First-principles data

Formula	Space group	System	Theory	Remark	Result
CaFe$_{4}$Sb$_{12}$ skutterudite	-	$\mathrm{Si_{Sb}}$ center, 1/24 substitution	r2SCAN	doubtful	density of states within about 0.4 eV of the Fermi level 0.448 states/eV per atom
monoclinic YIn$_{2}$SnSe$_{4}$	P2/m	-	r²SCAN+rVV10	-	energy of formation -1.0 eV per atom
monoclinic Cs$_{4}$Ca$_{2}$Te$_{3}$S	Cm	shear strain of +1.5% between the [001] and [010] directions	r2SCAN	-	lowest optical phonon at the zone centre (negative if imaginary) 17.67 cm⁻¹; mean electronic relative permittivity 3.575; long-wavelength refractive index (mean over directions) 1.891
rhombohedral RbTmO$_{2}$	R$\bar{3}$m	$\mathrm{Tm_{Rb}}$ center	r²SCAN with HSE06 band edges	further charges may be stable	unpaired electrons outside 4f shells (charge +2) 0.00; unpaired electrons outside 4f shells (charge +1) 1
tetragonal Sc$_{5}$P$_{4}$S	I4/m	-	r2SCAN	-	states at the Fermi level per eV per atom of its element (Sc 3d) 0.30; states at the Fermi level per eV per atom of its element (P 3p) 0.056; states at the Fermi level per eV per atom of its element (S 3p) 0.035
orthorhombic Mo$_{2}$WN$_{6}$	C222	-	BEEF-vdW	-	transverse speed of sound in a polycrystal 2.190 km/s; elastic Debye temperature 267.6 K
melt-quenched amorphous CoZrSi (atomic ratio Co:Zr:Si = 65:17:18)	-	-	r2SCAN	a learned potential made the glass	density 7.634 g/cm³; formation energy -0.218 eV/atom
triclinic C$_{12}$H$_{10}$Cl$_{2}$CsN$_{2}$O$_{4}$	P$\bar{1}$	$\mathrm{V_{C}}$ center, 2i site, fractional coordinates 0.27, 0.86, 0.2, in equilibrium with the competing phases the host would decompose into	r²SCAN+rVV10 with HSE06 band edges	-	formation energy with Fermi level in mid gap 1.19 eV
rhombohedral PRhF$_{6}$	R$\bar{3}$	-	WC	-	volume 13 Å³ per atom
Im-3m W(110) on I-43m Pd16S7(110)	-	-	r²SCAN+rVV10	-	work of separation 4.28 J/m²; shortest distance across 2.47 Å; contact potential 0.182 eV
corundum-type divanadium trioxide	-	-3.6% biaxial strain parallel to (10$\bar{1}$0)	r2SCAN	-	lowest optical phonon at the zone centre (negative if imaginary) 229.4 cm⁻¹
orthorhombic TaTiRu$_{2}$	Pccm	(2+2) SL	PBEsol	-	density of states within about 0.4 eV of the Fermi level 0.740 states/eV per atom
(100)-oriented tetragonal UCuC$_{2}$ surface	P4/nmm	5.2 Å slab	r2SCAN	-	theoretical band gap 0.0 eV
trigonal Sr$_{3}$Ga$_{3}$Ge$_{2}$SbO$_{14}$	P321	-	PBEsol	-	lowest optical phonon at the zone centre (negative if imaginary) 43.11 cm⁻¹
tetragonal WNbGeSi$_{3}$	P4/mmm	-	PET-OMAD-S (machine-learned potential)	-	lowest optical phonon at the zone centre (negative if imaginary) 77.30 cm⁻¹
Cs3ScAs2	Ibam	-	r²SCAN+rVV10	-	energy of formation -0.9 eV per atom